Simulation summary

scandium tellurate (Sc2TeO6) [No. 150]
functional: r²SCAN
hole mass (in the ab plane): 10 m_e
hole mass (along c): 12 m_e

Rb3AgTe2 [No. 167]
functional: r2SCAN+rVV10
hole mass (in the ab plane): 18 m_e
hole mass (along c): 4.1 m_e

CaCrH5 [No. 62]
functional: r²SCAN
hole mass (along a): 1.1 m_e
hole mass (along c): 1.5 m_e
hole mass (along b): 3.6 m_e

corundum-type Mg4Ta2O9
functional: r²SCAN
hole mass (in the ab plane): 2.7 m_e
hole mass (along c): 6.6 m_e